With r2SCAN+U+rVV10, we obtain for Mn2TiO6 (C2/m, monoclinic) a total magnetic moment per atom of 0.00 μB per atom.
Calculations on Ca2Co3Au (R-3m) with PBEsol yield a total magnetic moment per atom of 0.59 μB per atom.
With r²SCAN, we obtain for CrNi6Rh2 (C2/m) a total magnetic moment per atom of 0.29 μB per atom.
With r²SCAN, we obtain for ordered ZnZr0.9375Ti0.0625N2 (P1, triclinic) a total magnetic moment per atom of 0.00 μB per atom.
With r²SCAN, we obtain for Mg9Zn10SnTe20 (I-4, tetragonal) a total magnetic moment per atom of 0.00 μB per atom.
With r²SCAN, we obtain for ordered In0.5Ga1.5O3 (Cm, monoclinic) a total magnetic moment per atom of 0.00 μB per atom.
Calculations on Zn7Fe22O40 (Cm, monoclinic) with r2SCAN+U yield a total magnetic moment per atom of 1.16 μB per atom.
With HSE06, we obtain for ordered MnGaAl0.5In0.5 (Amm2, orthorhombic) a total magnetic moment per atom of 0.98 μB per atom.
Calculations on NaFe(SO4)F·2H2O (P21/m, monoclinic) with r2SCAN+U yield a total magnetic moment per atom of 0.00 μB per atom.
Calculations on PaPuS3 (Pnma) with r²SCAN yield a total magnetic moment per atom of 1.38 μB per atom.
With r²SCAN, we obtain for TiNbVO6 (Cm, monoclinic) (remark: the magnetic order is undecided) a total magnetic moment per atom of 0.22 μB per atom.
Calculations on CoAuCu (P3m1, trigonal) (+3% biaxial strain parallel to (11-20), zero out-of-plane strain) with r2SCAN+rVV10 yield a total magnetic moment per atom of 0.66 μB per atom.